First-principles data

CoPd7Be8 in Pm-3m
functional: DFT (r2SCAN)
cell volume: 172.5 Å³
number of formula units Z: 1

Ba2TaRhSe6 in P-3m1
functional: r2SCAN+rVV10
cell volume (Z = 1): 258.3 Å³

MnAl3 in Cmcm
functional: DFT (r2SCAN)
cell volume: 243.4 Å³
number of formula units Z: 4
volume per atom: 15.21 Å³

LaAlGe in I41md
functional: DFT (PBE)
cell volume (Z = 4): 283.8 Å³
volume per atom: 23.65 Å³

CsCuO in Cmcm
functional: rev-vdW-DF2
cell volume (Z = 4): 311.4 Å³

Y2PtTe in R3m
functional: DFT (PBEsol)
cell volume (hexagonal axes): 316.7 Å³
number of formula units Z: 3
volume per atom: 26.39 Å³

Ni6In2N in Fm-3m
functional: PET-OMat-S (machine-learned potential)
cell volume (36 atoms): 437.8 Å³

Ba2GeO2Te2 in P21/m
functional: PET-OMAD-S (machine-learned potential)
cell volume: 354.4 Å³
number of atoms in the cell: 14
volume per atom: 25.31 Å³

CuNbO3 in C2/m
functional: PET-MAD-S 1.6 (machine-learned potential)
cell volume: 544.8 Å³
number of atoms in the cell: 40

titania (TiO2) in P3121
functional: PET-OMat-S (machine-learned potential)
cell volume: 182.1 Å³
number of formula units Z: 3

PbSnSSe in P2/m
functional: HISS
cell volume (Z = 2): 214.9 Å³

Se2S in C2
functional: PET-MAD-S 1.6+D3(BJ) (machine-learned potential)
remark: doubtful: it relaxed to a cell whose proportions differ from the given one's by over 8%
cell volume (Z = 2): 162.6 Å³

ScInGaAl in Pmmm
functional: DFT (PBEsol)
cell volume: 73.86 Å³
number of atoms in the cell: 4
volume per atom: 18.46 Å³

ullmannite-type PdSbTe
functional: DFT (r2SCAN)
cell volume (12 atoms): 288.7 Å³

W3NbGeSi7 in P4mm
functional: DFT (PBEsol)
cell volume (Z = 1): 165.4 Å³
volume per atom: 13.79 Å³

SnPbSi14 in P-42m
functional: DFT (PBEsol)
cell volume (16 atoms): 348.2 Å³